Simulation summary

Q: What does PBE give for tetragonal Sr₂TiRuO₆ [P4/mmm, #123]?
A: The unit cell volume (10 atoms) is 122.7 Å³.

Q: What does r2SCAN give for B2 RuGa?
A: The cell volume is 27.01 Å³ and the number of atoms in the cell is 2.

Task: estimate the PBE result for orthorhombic ScNiB₄ [Cmmm, #65].
Answer: volume of the unit cell (Z = 4) 211.2 Å³

Q: What does PBEsol give for rhombohedral SnGe₃Te₄ [R-3m, #166]?
A: The unit-cell volume (hexagonal axes) is 648.3 Å³ and the number of formula units Z is 3.